First-principles data

An Y dopant on a C site in 4H-SiC (P63mc) (at (0, 0, 0.19), Wyckoff 2a) was studied in r²SCAN with HSE06 band edges (remark: further charges may be stable), where its zero phonon line (hole capture at charge -1) equals 2.61 eV, its relaxation energy (hole capture at charge -1) equals 0.26 eV, its mean phonon energy (hole capture at charge -1) equals 73 meV, its lower bound on the Huang Rhys factor (hole capture at charge -1) equals 3.6, its classical barrier to nonradiative capture (hole capture at charge -1) equals 5.29 eV and its emission peak if radiative (hole capture at charge -1) equals 2.35 eV.
An As dopant on a S site in Nb2PS10 (P21212) (multiplicity 4, Wyckoff letter c, fractional position 0.17, 0.11, 0.6) was studied in r²SCAN+rVV10 with HSE06 band edges, where its zero phonon line (hole capture at charge -1) equals 1.23 eV, its relaxation energy (hole capture at charge -1) equals 0.24 eV, its mean phonon energy (hole capture at charge -1) equals 34 meV, its lower bound on the Huang Rhys factor (hole capture at charge -1) equals 7.3, its classical barrier to nonradiative capture (hole capture at charge -1) equals 0.99 eV and its emission peak if radiative (hole capture at charge -1) equals 0.98 eV.
Within r²SCAN with HSE06 band edges, interstitial O in Sr2Al2O5 (Ima2) (remark: further charges may be stable) is found to have a zero phonon line (electron capture at charge -1) of 2.99 eV, a relaxation energy (electron capture at charge -1) of 1.35 eV, a mean phonon energy (electron capture at charge -1) of 63 meV, a lower bound on the Huang Rhys factor (electron capture at charge -1) of 21.5, a classical barrier to nonradiative capture (electron capture at charge -1) of 0.50 eV and an emission peak if radiative (electron capture at charge -1) of 1.64 eV.
Within r²SCAN with HSE06 band edges, an Al dopant on a Ti site in SrTiSiO5 (C2/c) is found to have a zero phonon line (electron capture at charge 0) of 3.38 eV, a relaxation energy (electron capture at charge 0) of 1.51 eV, a mean phonon energy (electron capture at charge 0) of 69 meV, a lower bound on the Huang Rhys factor (electron capture at charge 0) of 21.7, a classical barrier to nonradiative capture (electron capture at charge 0) of 0.58 eV and an emission peak if radiative (electron capture at charge 0) of 1.87 eV.
A F dopant on a S site in Li2SrGeS4 (I-42m) was studied in r²SCAN with HSE06 band edges, where its zero phonon line (hole capture at charge -1) equals 1.93 eV, its relaxation energy (hole capture at charge -1) equals 0.89 eV, its mean phonon energy (hole capture at charge -1) equals 32 meV, its lower bound on the Huang Rhys factor (hole capture at charge -1) equals 27.4, its classical barrier to nonradiative capture (hole capture at charge -1) equals 0.31 eV and its emission peak if radiative (hole capture at charge -1) equals 1.05 eV.
Within r²SCAN with HSE06 band edges, a vacant Mg site in MgZnO2 (R-3m) is found to have a zero phonon line (electron capture at charge -1) of 3.10 eV, a relaxation energy (electron capture at charge -1) of 0.83 eV, a mean phonon energy (electron capture at charge -1) of 67 meV, a lower bound on the Huang Rhys factor (electron capture at charge -1) of 12.5, a classical barrier to nonradiative capture (electron capture at charge -1) of 1.55 eV and an emission peak if radiative (electron capture at charge -1) of 2.27 eV.
Interstitial Y in Y2OS2 (P21/c) was studied in r²SCAN with HSE06 band edges (remark: further charges may be stable), where its zero phonon line (electron capture at charge +3) equals 1.81 eV, its relaxation energy (electron capture at charge +3) equals 0.76 eV, its emission peak if radiative (electron capture at charge +3) equals 1.05 eV and its emission width at 300 K (electron capture at charge +3) equals 0.48 eV.
A Mg dopant on an In site in hexagonal InGaO3 (P63/mmc) was studied in DD-RSH-CAM, where its zero phonon line (electron capture at charge 0) equals 2.60 eV, its relaxation energy (electron capture at charge 0) equals 1.28 eV, its mean phonon energy (electron capture at charge 0) equals 56 meV, its lower bound on the Huang Rhys factor (electron capture at charge 0) equals 22.7, its classical barrier to nonradiative capture (electron capture at charge 0) equals 0.34 eV and its emission peak if radiative (electron capture at charge 0) equals 1.32 eV.
Interstitial O in LiNbO3-type ZnSnO3 was studied in r²SCAN with HSE06 band edges, where its zero phonon line (electron capture at charge +1) equals 1.80 eV, its relaxation energy (electron capture at charge +1) equals 1.05 eV, its mean phonon energy (electron capture at charge +1) equals 67 meV, its lower bound on the Huang Rhys factor (electron capture at charge +1) equals 15.7, its classical barrier to nonradiative capture (electron capture at charge +1) equals 0.13 eV and its emission peak if radiative (electron capture at charge +1) equals 0.74 eV.
A vacant Lu site in LuYO2(O2) (Cm) was studied in r²SCAN with HSE06 band edges (remark: further charges may be stable), where its zero phonon line (electron capture at charge -2) equals 3.46 eV, its relaxation energy (electron capture at charge -2) equals 1.27 eV, its mean phonon energy (electron capture at charge -2) equals 90 meV, its lower bound on the Huang Rhys factor (electron capture at charge -2) equals 14.2, its classical barrier to nonradiative capture (electron capture at charge -2) equals 0.93 eV and its emission peak if radiative (electron capture at charge -2) equals 2.18 eV.
Within r²SCAN+rVV10 with HSE06 band edges, a S dopant on a N site in C6H5Cu2N5 (P21/c) (4e site (0.29, 0.06, 0.78)) (remark: further charges may be stable) is found to have a zero phonon line (electron capture at charge +1) of 1.58 eV, a relaxation energy (electron capture at charge +1) of 0.17 eV, a mean phonon energy (electron capture at charge +1) of 80 meV, a classical barrier to nonradiative capture (electron capture at charge +1) of 2.98 eV, an emission peak if radiative (electron capture at charge +1) of 1.41 eV and an emission width at 300 K (electron capture at charge +1) of 0.28 eV.
An As-on-Si antisite defect in chalcopyrite ZnSiAs2 was studied in r²SCAN with HSE06 band edges, where its zero phonon line (hole capture at charge 0) equals 1.00 eV, its relaxation energy (hole capture at charge 0) equals 0.13 eV, its mean phonon energy (hole capture at charge 0) equals 29 meV, its lower bound on the Huang Rhys factor (hole capture at charge 0) equals 4.6, its classical barrier to nonradiative capture (hole capture at charge 0) equals 1.41 eV and its emission peak if radiative (hole capture at charge 0) equals 0.87 eV.